First-principles data

BaHfGe2O7 (C2)
functional: DFT (r2SCAN)
strongest IR peak position: 709 cm^-1
integrated intensity of the strongest infrared absorption band: 1739 km/mol
total infrared intensity: 8995 km/mol
max. polar LO freq.: 872 cm^-1

HfSrGe2O7 (C2)
functional: DFT (r2SCAN)
strongest IR peak position: 727 cm^-1
integrated intensity of the strongest infrared absorption band: 1639 km/mol
total infrared intensity: 8671 km/mol
max. polar LO freq.: 884 cm^-1

SnCu2BaS4 (C2)
functional: DFT (r2SCAN)
strongest IR peak position: 177 cm^-1
integrated intensity of the strongest infrared absorption band: 363 km/mol
total infrared intensity: 1628 km/mol
max. polar LO freq.: 376 cm^-1

Cu2Sr4O7 (P21/c)
functional: DFT (r2SCAN)
strongest IR peak position: 501 cm^-1
integrated intensity of the strongest infrared absorption band: 1904 km/mol
total infrared intensity: 7116 km/mol
max. polar LO freq.: 700 cm^-1